At the HSE06 level, AlFe₃Si₂ in P4/mmm, #123 shows a cell volume of 62.14 Å³, a number of formula units Z of 1 and a volume per atom of 10.36 Å³. At the RPBE level, rock salt HfC shows a unit cell volume of 102.2 Å³, a number of formula units Z of 4 and a volume per atom of 12.78 Å³. At the r²SCAN level, LaRhPdSbAs in P4/nmm shows a unit cell volume (10 atoms) of 207.1 Å³ and a volume per atom of 20.71 Å³. According to vdW-DF-C09, Cs2SiCl2F4 in I4/mmm has a unit cell volume (Z = 2) of 365.8 Å³. According to r²SCAN, Au₅RhMg₆ in Cmmm, #65 has a conventional cell volume (Z = 2) of 407.0 Å³. According to HSE06, LuTlRb₂F₆ in P2₁/c, #14 has a unit cell volume (20 atoms) of 423.0 Å³. At the PBE0 level, Ba3La8PdF32 in P1 shows a unit-cell volume of 653.0 Å³ and a number of atoms in the cell of 44. According to WC, Zn₂Cd₃Te₅ in R3m, #160 has a volume of the unit cell (hexagonal axes) of 963.5 Å³ and a number of formula units Z of 3.